Computed values

## CaScS2 [P63/mmc]
DFT-PBEsol results
K0: 82 GPa

## K7NbAs4 [Pmn2_1]
r2SCAN+rVV10 results
K0: 20 GPa

## Sr2Pt2Al3 [C2/m]
DFT-r2SCAN results
K0: 75 GPa

## MgV4O10 [P-1]
r2SCAN+U results
K0: 52 GPa

## CaMg6Zn2 [P4/mmm]
DFT-r2SCAN results
K0: 41 GPa

## RbMg4P2Bi [P4/mmm]
DFT-PBEsol results
K0: 26 GPa

## ZnScGaO4 [R3m]
DFT-r2SCAN results
K0: 185 GPa

## CsSc6Te8 [Pmma]
DFT-r2SCAN results
K0: 31 GPa

## Y3Cd2Ag [P4/mmm]
PET-MAD-S 1.6 (machine-learned potential) results
K0: 64 GPa

## NaAu2 [Fd-3m]
DFT-r2SCAN results
K0: 84 GPa

## BaSrRhGe [R3m]
r2SCAN+rVV10 results
K0: 25 GPa

## CrMn2Pt [P4/mmm]
DFT-r2SCAN results
K0: 130 GPa

## HfNb3CN2 [Imm2]
MACE-MPA-0 (machine-learned potential) results
K0: 257 GPa

## Hf4C2AsS [P-6m2]
DFT-r2SCAN results
K0: 182 GPa

## Hf2GaN [P6_3/mmc]
DFT-r2SCAN results
K0: 172 GPa

## BaCeAs2 [Fd-3m]
DFT-r2SCAN results
K0: 56 GPa

## SiSn [I2_12_12_1]
DFT-PBEsol results
K0: 62 GPa

## Mg6InAl [P4/mmm]
DFT-r2SCAN results
K0: 46 GPa

## Na3IrB [P4/nmm]
DFT-r2SCAN results
K0: 23 GPa

## monoclinic wolframite-type CuWO4 [P2/c]
r2SCAN+U results
K0: 151 GPa
experiment: CuWO4 (P-1): bulk modulus 139 GPa

## Cd4SSe2Te [Cm]
SevenNet-0 (machine-learned potential) results
K0: 41 GPa

## SrCuBiTe3 [P21/m]
DFT-PBEsol results
K0: 35 GPa

## Ag2HfO3 [P31m]
DFT-r2SCAN results
K0: 79 GPa

## NaH3Se2O6 [P21/c]
r2SCAN+rVV10 results
K0: 27 GPa

## Fe2Ta2TeSe5 [Pm]
rVV10 results
remark: not the ground state
K0: 36 GPa

## Mg5TiPt6 [Immm]
DFT-r2SCAN results
K0: 146 GPa

## tin sesquiselenide (Sn2Se3) [P-3m1]
DFT (LDA) results
K0: 48 GPa

## Al2SiO5 [I4_1/amd]
DFT-PBEsol results
K0: 211 GPa
experiment: Al2SiO5 (sillimanite, Pnma): bulk modulus 171.4 GPa

## In3Ga2Al2As7 [I-4m2]
DFT-PBEsol results
K0: 64 GPa

## Ta3VAu2 [P1]
PET-MAD-S 1.6 (machine-learned potential) results
K0: 176 GPa

## Nb5Se4 [I4/m]
DFT-r2SCAN results
K0: 122 GPa

## Ti2VGa2 [P4/mbm]
DFT-r2SCAN results
K0: 127 GPa